Calculated properties

When BaTeS₂ (space group P4̄2₁m) is calculated with r2SCAN meta-GGA, the volume of the conventional unit cell (8 atoms) is 220.7 Å³ and the volume per atom is 27.58 Å³.
When RuIrCu (space group P4/nmm) is calculated with r2SCAN meta-GGA, the volume of the conventional unit cell is 78.98 Å³ and the number of formula units Z is 2.
We ran MACE-MPA-0 (machine-learned potential) on GaAl₄P₅ (space group I4̄m2) and found that its volume of the conventional unit cell is 414.7 Å³ and its number of formula units Z is 2.
We ran DFT (PBE) on Na₄MgTe₂Cl₂ (space group I4/mmm) and found that its volume of the conventional unit cell (18 atoms) is 475.3 Å³.
We ran SevenNet-0 (machine-learned potential) on weberite-type Na₂NiAlF₇ and found that its volume of the conventional unit cell (44 atoms) is 538.9 Å³.
When HfSnO4 (space group I-4m2) is calculated with DFT (PBEsol), the volume of the conventional unit cell is 166.5 Å³, the number of formula units Z is 2 and the volume per atom is 13.88 Å³.
When Ga₂SeS (space group P3̄m1) is calculated with MACE-MPA-0+D3(BJ) (machine-learned potential), the volume of the conventional unit cell is 188.2 Å³ and the number of formula units Z is 2.
When MgZnGa (space group Imm2) is calculated with DFT (PBEsol), the volume of the conventional unit cell is 103.3 Å³ and the number of atoms in the cell is 6.
When SrCaSe4 (space group Cmmm) is calculated with DFT (PBEsol), the volume of the conventional unit cell is 329.1 Å³ and the number of formula units Z is 2.
We ran r2SCAN meta-GGA on KMnNi₂P₂ (space group P3̄m1) and found that its volume of the conventional unit cell (6 atoms) is 100.4 Å³ and its volume per atom is 16.73 Å³.
When TaNbAsP (space group Imm2) is calculated with SevenNet-0 (machine-learned potential), the volume of the conventional unit cell is 136.5 Å³ and the number of formula units Z is 2.
When Ti₁₀Ge₃Sb₃ (space group P6̄2m) is calculated with r2SCAN meta-GGA, the volume of the conventional unit cell (Z = 1) is 278.7 Å³ and the volume per atom is 17.42 Å³.
We ran vdW-DF3-opt1 on AsSb₃Se₄Te₂ (space group Pm) and found that its volume of the conventional unit cell (10 atoms) is 274.3 Å³ and its volume per atom is 27.43 Å³.
We ran r2SCAN meta-GGA on MgZr₃N (space group Cmcm) and found that its volume of the conventional unit cell is 373.8 Å³ and its number of atoms in the cell is 20.
When 6R-plumbous iodide is calculated with r2SCAN+rVV10, the volume of the conventional unit cell (hexagonal axes) is 383.3 Å³ and the number of formula units Z is 3.
When rock-salt stannous telluride (space group Fm3̄m) is calculated with DFT (PBE), the volume of the conventional unit cell is 263.1 Å³, the number of atoms in the cell is 8 and the volume per atom is 32.88 Å³.
When Nb₂Pt (space group I4/mcm) is calculated with PET-OMat-S (machine-learned potential), the volume of the conventional unit cell (Z = 4) is 214.0 Å³.
We ran DFT (PBEsol) on SbPO4 (space group P21/m) and found that its volume of the conventional unit cell is 163.0 Å³ and its number of formula units Z is 2.
We ran r2SCAN meta-GGA on PtIrO₄ (space group Cmmm) and found that its volume of the conventional unit cell is 129.6 Å³ and its number of formula units Z is 2.
When Cr₅Si (space group Cmmm) is calculated with DFT (PBEsol), the volume of the conventional unit cell is 133.8 Å³ and the number of formula units Z is 2.
When LaY₂Mg₃Ir₃ (space group Amm2) is calculated with r2SCAN meta-GGA, the volume of the conventional unit cell (Z = 2) is 379.8 Å³.
When Pb₂SeTe (space group P4/nmm) is calculated with vdW-DF-cx, the volume of the conventional unit cell is 249.9 Å³, the number of atoms in the cell is 8 and the volume per atom is 31.24 Å³.
We ran PET-MAD-S 1.6+D3(BJ) (machine-learned potential) on Cd₁₀Se₈TeS (space group C222) and found that its volume of the conventional unit cell is 1142 Å³, its number of formula units Z is 2 and its volume per atom is 28.56 Å³.
When rutile TiO2 (space group P42/mnm) is calculated with vdW-DF-cx, the volume of the conventional unit cell (Z = 2) is 62.63 Å³.